Compound	Space group	Functional	Result
sodium gold telluride (Na3AuTe2)	R-3c, #167	PET-OMat-S (machine-learned potential)	minimum optical phonon frequency ω_min at the Γ point (imaginary modes negative) 40.25 cm^-1
La3PS6	Cmc21	r2SCAN+rVV10	volume 26.9 Å³/atom